When CaPtF6 (R-3) (ion: Ca, by: vacancy, directions: 1) is calculated with r²SCAN+rVV10 (on a learned potential's structures, which DFT didn't relax again where its forces were small, with any size correction from that potential's own relaxations), the migration barrier for Ca by vacancies is 1.10 eV.